[r2SCAN+rVV10 with HSE06 band edges] InGaS3 [Cmc21, orthorhombic], interstitial S (S_i), growth conditions giving the lowest defect formation energy: formation energy with Fermi level at valence band top (charge +4) = -0.18 eV, formation energy with Fermi level at valence band top (charge +3) = -0.20 eV, formation energy with Fermi level at valence band top (charge +2) = -0.21 eV, formation energy with Fermi level at valence band top (charge +1) = 0.33 eV, formation energy with Fermi level at valence band top (charge 0) = 1.34 eV, formation energy with Fermi level at valence band top (charge -1) = 4.47 eV
[r2SCAN with HSE06 band edges] wolframite-type magnesium molybdate [P2/c, monoclinic], interstitial Mo (Mo_i), growth conditions giving the lowest defect formation energy (remark: further charges may be stable): formation energy with Fermi level at valence band top (charge 0) = 2.00 eV
[r2SCAN+rVV10 with HSE06 band edges] Cd3BeTe4 [P-43m, cubic], In substitutional on Cd (InCd), growth conditions giving the lowest defect formation energy: formation energy with Fermi level at valence band top (charge +1) = -0.81 eV, formation energy with Fermi level at valence band top (charge -1) = 2.78 eV
[r2SCAN+rVV10 with HSE06 band edges] MgHg2S3 [Cmc21, orthorhombic], Mg on the Hg site (MgHg), growth conditions giving the lowest defect formation energy: formation energy with Fermi level at valence band top (charge +2) = 0.57 eV, formation energy with Fermi level at valence band top (charge 0) = -0.03 eV
[r2SCAN with HSE06 band edges] lithium metaborate [I-42d, tetragonal], Gd substitutional on Li (GdLi), growth conditions giving the lowest defect formation energy: formation energy with Fermi level at valence band top (charge -4) = 41.58 eV
[r2SCAN+rVV10 with HSE06 band edges] CdZnSe2 [P-4m2, tetragonal], Se on the Zn site (SeZn), growth conditions giving the lowest defect formation energy (remark: further charges may be stable): formation energy with Fermi level at valence band top (charge +2) = 0.98 eV, formation energy with Fermi level at valence band top (charge +1) = 1.02 eV, formation energy with Fermi level at valence band top (charge 0) = 1.48 eV, formation energy with Fermi level at valence band top (charge -1) = 2.99 eV, formation energy with Fermi level at valence band top (charge -2) = 4.43 eV
[r2SCAN with HSE06 band edges] delafossite copper aluminum oxide [R-3m, rhombohedral], interstitial O (O_i), growth conditions giving the lowest defect formation energy: formation energy with Fermi level at valence band top (charge -1) = 4.15 eV, formation energy with Fermi level at valence band top (charge -2) = 6.77 eV
[r2SCAN with HSE06 band edges] spinel ZnIn2O4 [Fd-3m], interstitial In, in the growth that favours it most (remark: further charges may be stable): formation energy with Fermi level at valence band top (charge +3) = -6.54 eV, formation energy with Fermi level at valence band top (charge +2) = -3.83 eV, formation energy with Fermi level at valence band top (charge 0) = 1.94 eV